Computed values

crystal; space group; theory; result
orthorhombic GaTb; Cmcm; DFT-r2SCAN; "mean atoms-in-molecules (AIM) basin volume for Tb 20.1 Å3; mean atoms-in-molecules (AIM) basin volume for Ga 28.0 Å3"
tetragonal BiBa₄Se₂; I4₁/amd; r²SCAN+rVV10; "mean atoms-in-molecules (AIM) basin volume for Ba 33.2 Å3; mean atoms-in-molecules (AIM) basin volume for Bi 68.6 Å3; mean atoms-in-molecules (AIM) basin volume for Se 45.3 Å3"